Calculated properties

Al1 Pd1 Te4 [C2/m, No. 12] by PBEsol+DMFT => γ_el 6.006 mJ/(mol K²)
Co1 La1 Ni1 Sn2 [P4/nmm, No. 129] by PBEsol+DMFT => γ_el 19.165 mJ/(mol K²)